With vdW-DF2, we obtain for TaZrAl4 [F-43m] a cell volume V (Z = 4) of 418.8 Å³. Calculations on Al3B3N5Sb [P3m1] with rev-vdW-DF2 (remark: doubtful: the cells may differ in a second way, such as a distortion that only some of them made, so their differences needn't come from the stated change) yield a cell volume V of 126.8 Å³, a number of atoms in the cell of 12 and a volume per atom of 10.57 Å³. With r²SCAN, we obtain for CaPtSi [P213] a cell volume V of 255.4 Å³ and a number of atoms in the cell of 12. With r²SCAN, we obtain for BaSrCu3O5 [Pm] a cell volume V of 141.3 Å³ and a number of formula units Z of 1.